Computed values

La4MgZn2 (R-3m, #166)
functional: DFT-r2SCAN
N(EF): 1.02 per eV per atom

VW8 (I4/mmm, #139)
functional: DFT-r2SCAN
N(EF): 0.35 per eV per atom

Ti2FeNiIr2In2 (P-4m2)
functional: DFT-r2SCAN
N(EF): 0.49 per eV per atom

YSn2Se4 (Cmcm, #63)
functional: r²SCAN+rVV10
N(EF): 0.35 per eV per atom